Task: estimate the r2SCAN result for the calcium hafnium nitride CaHf3N4 in Cmmm.
Answer: cell volume 193.4 Å³ and number of formula units Z 2

Q: What does r2SCAN give for the lithium gadolinium titanium oxide LiGdTi2O6 in Cmc21?
A: The cell volume is 454.0 Å³ and the number of formula units Z is 4.

Q: What does Vashishta (force field) give for alpha-cristobalite SiO2 in P41212?
A: The cell volume (Z = 4) is 162.5 Å³.

Q: What does HSE06 give for V2Mn intermetallic in I4/mmm?
A: The cell volume (Z = 2) is 71.73 Å³.

Q: What does PBEsol give for MnAl6 intermetallic in Cmcm?
A: The cell volume is 420.7 Å³ and the number of atoms in the cell is 28.

Task: estimate the PBEsol result for the magnesium cadmium zinc selenide MgCdZn2Se4 in I-42m.
Answer: cell volume 395.0 Å³ and number of formula units Z 2

Task: estimate the PET-OMat-S (machine-learned potential) result for half-Heusler HfPtGe.
Answer: cell volume (12 atoms) 235.3 Å³ and volume per atom 19.61 Å³

Task: estimate the r2SCAN+rVV10 result for GeTe2 in I-42d.
Answer: cell volume (12 atoms) 406.1 Å³

Q: What does MS-B86bl give for Zr6CSb in R-3?
A: The cell volume (hexagonal axes) is 502.4 Å³, the number of formula units Z is 3 and the volume per atom is 20.93 Å³.

Task: estimate the PET-OMat-S (machine-learned potential) result for the sodium antimonide NaSb in P21/c.
Answer: cell volume (16 atoms) 489.8 Å³

Task: estimate the PET-OMat-S (machine-learned potential) result for the gallium selenide GaSe in P63/mmc.
Answer: cell volume (4 atoms) 104.2 Å³

Task: estimate the PBEsol result for Mg2Zn2Se3Te in Cm.
Answer: cell volume (16 atoms) 411.1 Å³

Q: What does PBEsol give for NbAgNi4 intermetallic in F-43m?
A: The cell volume is 294.5 Å³ and the number of formula units Z is 4.

Task: estimate the PBE result for the potassium zirconium rhodium arsenide KZrRh5As2 in P4/mmm.
Answer: cell volume (Z = 1) 171.3 Å³ and volume per atom 19.03 Å³

Task: estimate the PBE+D3 result for Cd5Pb3Te8 in Cm.
Answer: cell volume (32 atoms) 1119 Å³ and volume per atom 34.97 Å³

Q: What does HSE06+D3 give for C15 ZrCo2 in Fd-3m?
A: The cell volume (24 atoms) is 346.3 Å³.

Q: What does PBE give for CoAgCu2 intermetallic in P6/mmm?
A: The cell volume is 195.6 Å³ and the number of atoms in the cell is 12.

Q: What does PBEsol give for VCrC2 in P4/mmm?
A: The cell volume (Z = 1) is 33.88 Å³.

Q: What does r2SCAN give for Mn3Pt intermetallic in P-4m2?
A: The cell volume is 58.28 Å³ and the number of formula units Z is 1.

Task: estimate the Stillinger-Weber (force field) result for zinc-blende CdS in F-43m.
Answer: cell volume (8 atoms) 198.7 Å³

Q: What does r2SCAN+rVV10 give for the potassium silver selenide KAg3Se2 in C2/m?
A: The cell volume is 562.8 Å³ and the number of atoms in the cell is 24.

Task: estimate the PET-MAD-S 1.6 (machine-learned potential) result for the lead cadmium sulfide PbCd4S5 in I4/mmm.
Answer: cell volume (Z = 2) 430.8 Å³

Task: estimate the PET-OMAD-S (machine-learned potential) result for Ba3Sr3Zn2CdGe3 in Imm2.
Answer: cell volume 722.3 Å³ and number of formula units Z 2

Q: What does r2SCAN give for Hf3TiCN3 in Pmm2?
A: The cell volume (Z = 1) is 90.79 Å³ and the volume per atom is 11.35 Å³.

Q: What does r2SCAN+D3(BJ)-ATM give for KHg2InSe4 in I222?
A: The cell volume is 487.5 Å³ and the number of atoms in the cell is 16.

Task: estimate the LDA result for WMoSe2Te2 in P3m1.
Answer: cell volume 128.6 Å³ and number of atoms in the cell 6

Q: What does r2SCAN+rVV10 give for Th8Co3IrSe4 in R-3m?
A: The cell volume (hexagonal axes, 48 atoms) is 1229 Å³.

Task: estimate the r2SCAN result for the vanadium rhodium silicide V5RhSi2 in P-4m2.
Answer: cell volume (Z = 1) 101.9 Å³

Task: estimate the r2SCAN result for the lanthanum niobium indium carbide LaNbInC in P63mc.
Answer: cell volume 159.6 Å³, number of formula units Z 2 and volume per atom 19.95 Å³

Q: What does r2SCAN give for the hafnium niobium tungsten carbide HfNbW2C4 in Cmmm?
A: The cell volume (Z = 2) is 176.1 Å³ and the volume per atom is 11.01 Å³.

Q: What does r2SCAN give for SrPt2GaAl intermetallic in I-4m2?
A: The cell volume is 199.1 Å³ and the number of formula units Z is 2.

Q: What does r2SCAN give for Y4TeSe3 in P63/mmc?
A: The cell volume is 403.0 Å³ and the number of formula units Z is 2.